crystal; symmetry; functional; remark; result
tetragonal MoZr4C5; I4/m, No. 87; r2SCAN; -; "cell volume 248.0 Å³; number of atoms in the cell 20"
tetragonal AuNi2Fe; I4/mmm, No. 139; r2SCAN; -; "cell volume 101.2 Å³; number of formula units Z 2"
orthorhombic RuNiSc; Imma, No. 74; r2SCAN; -; "cell volume (12 atoms) 177.6 Å³; volume per atom 14.80 Å³"
tetragonal TiZnN2; I-42d, No. 122; MACE-MPA-0 (machine-learned potential); -; "cell volume (Z = 4) 196.9 Å³; volume per atom 12.31 Å³"
orthorhombic BiAgLi2; Cmcm, No. 63; r2SCAN; -; "cell volume 348.5 Å³; number of atoms in the cell 16; volume per atom 21.78 Å³"
Ba2F2ClI; P4mm; PBEsol; -; "cell volume 157.0 Å³; number of formula units Z 1"
rhombohedral NiZnO2; R-3m, No. 166; r2SCAN+U; -; "cell volume (hexagonal axes) 113.4 Å³; number of formula units Z 3"
monoclinic PbSi5C2Ge4; Pm, No. 6; optB88-vdW; doubtful: it relaxed to a cell whose proportions differ from the given one's by over 8%; cell volume (12 atoms) 237.2 Å³
cubic Ru3NbC; Pm-3m, No. 221; r2SCAN+rVV10; -; "cell volume 65.00 Å³; number of atoms in the cell 5"
cubic In2Ti6O; Fm-3m, No. 225; HSE06; -; "cell volume (36 atoms) 572.5 Å³; volume per atom 15.90 Å³"
monoclinic ordered Zr0.5Hf0.5S1.75Se0.25; Cm, No. 8; r2SCAN; -; "cell volume (24 atoms) 570.1 Å³; volume per atom 23.76 Å³"
monoclinic Cu3KS2; C2/m, No. 12; BLYP; it relaxed far from the starting structure; cell volume (Z = 4) 494.6 Å³
orthorhombic ScBaTe3; Pnma, No. 62; r2SCAN+rVV10; -; cell volume (Z = 4) 661.4 Å³
trigonal AlGeTe; P-3m1, No. 164; r2SCAN+rVV10; -; "cell volume (6 atoms) 168.4 Å³; volume per atom 28.06 Å³"
orthorhombic Cu2GeSe2S; Imm2, No. 44; r2SCAN; -; "cell volume (12 atoms) 245.4 Å³; volume per atom 20.45 Å³"
orthorhombic PbK2O3; Cmc2_1, No. 36; HSE06+D3; -; cell volume (Z = 4) 424.6 Å³
monoclinic W2MoNb2Al; C2/m, No. 12; r2SCAN; -; "cell volume 392.0 Å³; number of formula units Z 4"
Cs2LiLuI6; I4/mmm; PBEsol; -; "cell volume (20 atoms) 803.4 Å³; volume per atom 40.17 Å³"
hexagonal Ni9Co3Ti4; P-6m2, No. 187; r2SCAN; -; "cell volume 182.9 Å³; number of formula units Z 1"
orthorhombic Ga2InBaGe; Imm2, No. 44; HSE06; -; "cell volume (Z = 2) 248.6 Å³; volume per atom 24.86 Å³"
rhombohedral AuRbF6; R-3, No. 148; r2SCAN+D3(BJ)-ATM; -; "cell volume (hexagonal axes, 24 atoms) 372.7 Å³; volume per atom 15.53 Å³"
monoclinic AgZnMgSrSi2; Cm, No. 8; PET-MAD-S 1.6 (machine-learned potential); -; "cell volume 246.9 Å³; number of atoms in the cell 12"
CuCrO2; R-3m; MACE-MPA-0 (machine-learned potential); -; "cell volume (hexagonal axes) 138.8 Å³; number of atoms in the cell 12"
monoclinic Lu2Si2S7; C2/m, No. 12; r2SCAN; -; "cell volume (22 atoms) 519.6 Å³; volume per atom 23.62 Å³"
tetragonal NbLuO4; P-4m2, No. 115; r2SCAN; -; "cell volume (6 atoms) 67.11 Å³; volume per atom 11.18 Å³"
orthorhombic PdTa3; Cmmm, No. 65; r2SCAN; -; "cell volume (Z = 2) 136.7 Å³; volume per atom 17.09 Å³"
orthorhombic Bi2Ba2Se5; Ima2, No. 46; r2SCAN+rVV10; -; "cell volume 1246 Å³; number of formula units Z 4"
monoclinic Pb2SrCs2Se4; C2/m, No. 12; optPBE-vdW; -; "cell volume 679.8 Å³; number of formula units Z 2; volume per atom 37.77 Å³"
InNiZrF7; Cmcm; PBE+U; -; cell volume (Z = 4) 602.4 Å³
Ti2Ru4Ni2AlSi3; I4mm; r2SCAN; -; cell volume (24 atoms) 307.1 Å³
orthorhombic NiTaP; Pnma, No. 62; r2SCAN; -; "cell volume (Z = 4) 152.9 Å³; volume per atom 12.74 Å³"
cubic AlB3N4; P-43m, No. 215; PET-OMat-S (machine-learned potential); -; "cell volume 56.69 Å³; number of formula units Z 1"